Computed values

Formula; Symmetry; Case; Method; Remark; Result; lab value
Na2PbCl6; P-3m1; -; HSE06; -; calculated bandgap energy 2.8 eV; -
orthorhombic BaSrMgBi2; Cmc21, orthorhombic; -; r2SCAN+rVV10 and r2SCAN; -; "electron Fröhlich parameter αe 0.699; Eb (electron polaron) 11 meV; electron polaron effective mass 0.32 mₑ; Fröhlich coupling constant α for holes 0.689; hole polaron binding energy 11 meV; hole polaron effective mass 0.30 mₑ"; -
AlB2-type CrB2; -; -; r2SCAN; metallic, and in good metals electrons carry most of the heat; "bulk-to-shear modulus ratio 1.15; vl 9.71 km/s; transverse sound velocity 6.16 km/s; Debye-averaged speed of sound 6.78 km/s; ΘD 1017 K; κL,min 3.1 W/mK"; Debye temperature 726 K
beta-Mg2P2O7; -; electrons; HSE06 + spin-orbit coupling; -; "maximum S²σ/τ at 300 K 2.9 ×10¹⁰ W/(m K² s); maximum S²σ/τ at 600 K 8.0 ×10¹⁰ W/(m K² s); maximum S²σ/τ at 900 K 14 ×10¹⁰ W/(m K² s)"; -
hexagonal Ca2Pd6As3(10-10) surface; P-62m, hexagonal; 12.6 Å thick layer; HSEsol; -; calculated bandgap energy 0.0 eV; -
cubic Rb2CaNiBr6; Fm-3m, cubic; -; r2SCAN+U+rVV10; -; "ΔE_hull 46 meV atom⁻¹; density ρ 4.02 g/cm3"; -
tetragonal FeNi12Al3; P4/mmm, tetragonal; -; r2SCAN; -; DOS(EF) 0.49 per eV per atom; -
Zr2MoIn; P4/mmm; -; r2SCAN; -; "plasma frequency 3.88 eV; vF,rms 4.65 ×10⁵ m/s; interconnect figure of merit ρλ 16.2 ×10⁻¹⁶ Ω m²; minimum plasma frequency 3.26 eV; maximum plasma energy ħω_p 4.15 eV; figure of merit ρλ along the optimal transport axis 14.4 ×10⁻¹⁶ Ω m²"; -
orthorhombic Gd2US5; Pnma, orthorhombic; -; r2SCAN shifted to the HSE06 gap; -; "calculated absorption threshold measured from the band-gap energy 0.08 eV; photon energy at which the direct absorption coefficient reaches 10 μm⁻¹ 2.82 eV; direct contribution to the absorption coefficient at 589 nm 2.1 per μm; ideal solar conversion efficiency of a 0.5 micron thick PV cell without phonon-assisted absorption 27.3 %"; -
orthorhombic AsPO5; P212121, orthorhombic; -; r2SCAN shifted to the HSE06 gap; -; "photon energy at which the direct absorption coefficient reaches 1 μm⁻¹ 5.33 eV; calculated absorption threshold measured from the band-gap energy 0.79 eV; photon energy at which the direct absorption coefficient reaches 10 μm⁻¹ 6.18 eV; direct contribution to the absorption coefficient at 589 nm 0.00 per μm; ideal solar conversion efficiency of a 0.5 micron thick PV cell without phonon-assisted absorption 0.0 %"; -
tetragonal BaPt2Sb2; P4/nmm, tetragonal; -; r2SCAN; -; "plasma frequency 4.20 eV; vF,rms 5.50 ×10⁵ m/s; interconnect figure of merit ρλ 16.9 ×10⁻¹⁶ Ω m²; minimum plasma frequency 2.31 eV; maximum plasma energy ħω_p 4.88 eV; figure of merit ρλ along the optimal transport axis 12.6 ×10⁻¹⁶ Ω m²"; -
Mn3Fe2Co2; R3m; -; HISS; -; calculated bandgap energy 0.0 eV; -
tetragonal HfTi2Pt4Sb4(101) surface; I-42m, tetragonal; top layer a half layer of Sb, then Pt; r2SCAN; -; workfunction 4.5 eV; -
cubic Cs2KAlCl6; Fm-3m, cubic; -; r2SCAN + spin-orbit coupling; -; "SO split-off energy 0.066 eV; energy separation of the spin-split valence bands 0.00 meV; valence-band spin-splitting coefficient α 0.00 eV Å; spin-orbit-induced spin splitting in the conduction band 0.00 meV; conduction-band spin-splitting coefficient α 0.00 eV Å"; -
YHf2Cu6; P6/mmm; -; r2SCAN; -; "plasma frequency 4.59 eV; vF,rms 4.61 ×10⁵ m/s; interconnect figure of merit ρλ 12.1 ×10⁻¹⁶ Ω m²; minimum plasma frequency 4.31 eV; maximum plasma energy ħω_p 4.72 eV; figure of merit ρλ along the optimal transport axis 12.0 ×10⁻¹⁶ Ω m²"; -
tetragonal Sr2CuTe2F2; P-4m2, tetragonal; for T = 300 K; r2SCAN; -; "heat-carrier mean free path (median) 18 nm; median group speed of heat-conducting phonon modes 2.0 km/s; median lifetime of heat-carrying phonons 8.7 ps"; -